Calculated properties

| Compound | Symmetry | Theory | Result |
|---|---|---|---|
| Sr4Ag3Ga | Pmm2 | r2SCAN | resistivity–mean free path product along the worst axis 39.3 ×10⁻¹⁶ Ω m² |
| monoclinic ordered Pb2Bi2Se2.5Te2.5 | Pm | GFN1-xTB (tight binding) | atomic volume 28.1 Å3/atom |
| orthorhombic ordered Mg3Ga0.5Al0.5 | Amm2 | PBEsol | room-temperature resistivity 9.8 μΩ·cm |
| rhombohedral LaRh3 | R-3m | r2SCAN | La RMS displacement per axis at 0 K 0.038 Å; Rh RMS displacement per axis at 0 K 0.039 Å |
| MgS/MgSSe (18.75% Se) heterojunction on a (001) ZnS0.5625Se0.4375 substrate | - | HSE06 + spin-orbit coupling | barrier height for electrons going from MgS to MgS0.8125Se0.1875 -0.065 eV; barrier height for holes going from MgS to MgS0.8125Se0.1875 -0.509 eV; calculated bandgap of MgS 4.544 eV; calculated bandgap of MgS0.8125Se0.1875 3.970 eV |
| tetragonal Zr2Cu2Ga | P4/mbm | r2SCAN | ω_p 3.00 eV; Fermi-surface rms average of v_F 3.02 ×10⁵ m/s; bulk resistivity × electron mean free path 17.6 ×10⁻¹⁶ Ω m²; minimum plasma energy ħω_p 2.31 eV; Drude plasma energy (maximum over directions) 4.04 eV; best-axis ρλ 9.89 ×10⁻¹⁶ Ω m² |
| monoclinic Ca5Cd | C2/m | PBEsol | atomic volume 36.0 Å3/atom |
| monoclinic FePtCl6 | C2/c | r2SCAN+U+rVV10 shifted to the HSE06 gap | long-wavelength index of refraction 2.17; clamped-ion dielectric permittivity ε(∞) 4.71; real part of the complex refractive index at 589 nm 2.40; double refraction at long wavelengths 0.072; birefringence value (Δn) at λ = 589 nm 0.161; threshold energy for direct absorption of 1 per micrometer 2.16 eV |